[r²SCAN] orthorhombic Al2 Cu1 Ru1 (Cmme): perceptual lightness L* = 71, CIE a* = 0.00, CIELAB b* = 0.00, chroma (C*ab) = 0.00
[r²SCAN] hexagonal Cu1 Ga3 Sn2 Y3 (P-62m): Y-site Vzz = 1.88 ×10²¹ V/m², EFG asymmetry (Y) = 0.44, Cu-site Vzz = -2.49 ×10²¹ V/m², EFG asymmetry (Cu) = 0.00, magnitude of CQ(Cu) = 13.2 MHz, frequency of the uppermost Cu NQR line = 6.62 MHz
[r²SCAN] CaHfO3 (R-3): cohesive energy with SOC = 6.95 eV per atom
[r2SCAN+U] In3CrO6 (R-3): average QTAIM charge of In = 1.96 e, average QTAIM charge of Cr = 1.88 e, average QTAIM charge of O = -1.29 e
[r2SCAN+U] KCrO2 (P63/mmc): bulk modulus B = 128 GPa
[r2SCAN + spin-orbit coupling] Cs2ThSnTe4 (P2/m): Eg (r2SCAN+SOC) = 1.08 eV
[MACE-MPA-0 (machine-learned potential)] PtPd4 (I4/m), (110) surface, 13.0 Å film: specific surface energy = 1.77 J/m2
[r²SCAN] triclinic Ba1 P8 (P-1): √⟨u_a²⟩ of Ba at 298 K = 0.102 Å, rms displacement u_rms of Ba along [010] at T = 298 K = 0.105 Å, Ba c-axis RMS displacement at 298 K = 0.112 Å, √⟨u_a²⟩ of P at 298 K = 0.104 Å, rms displacement u_rms of P along [010] at T = 298 K = 0.096 Å, P c-axis RMS displacement at 298 K = 0.097 Å
[r2SCAN+rVV10] tetragonal Cu6 Nb1 Te8 W1 (P-4m2): calculated Eg^SOC = 0.00 eV
[r²SCAN] monoclinic Al2 Ca1 O6 Si1 (Cc) (remark: signs depend on the cell's orientation): nonlinear optical coefficient d11 = 0.66 pm/V, nonlinear optical coefficient d31 = 0.40 pm/V, nonlinear optical coefficient d12 = -0.16 pm/V, nonlinear optical coefficient d32 = -0.15 pm/V, nonlinear optical coefficient d13 = -0.08 pm/V, nonlinear optical coefficient d33 = -0.08 pm/V
[r2SCAN with HSE06 band edges] orthorhombic Y2W3O12 (Pbcn), native Y interstitial (Y_{i}) (remark: further charges may be stable): unpaired-electron count n_unp at a net charge of +3 = 0.00, unpaired-electron count n_unp at a net charge of +2 = 1, unpaired-electron count n_unp at a net charge of 0 = 1
[r2SCAN+rVV10] amorphous germanium-arsenic-selenium (35 at.% Ge, 17 at.% As and 48 at.% Se) (remark: a learned potential made the glass): high-frequency dielectric constant ε∞ = 9.96, static relative permittivity = 15.7
[r²SCAN] TaGe (Immm): formation energy from the elements = -0.25 eV per atom
[r²SCAN] hexagonal Ca1 Ir1 O3 (P6322) (remark: has imaginary modes): wavenumber of the most imaginary phonon mode = -46 cm-1
[r²SCAN] trigonal Ag1 F6 Y1 Zn1 (P-31c): Ag-site Vzz = 2.01 ×10²¹ V/m², EFG asymmetry (Ag) = 0.00, Y-site Vzz = 8.61 ×10²¹ V/m², EFG asymmetry (Y) = 0.00, Zn-site Vzz = 1.46 ×10²¹ V/m², EFG asymmetry (Zn) = 0.00
[r2SCAN+rVV10] rhombohedral Br8 Ca3 Sr1 (R-3m): splitting of the top two valence bands = 0.35 eV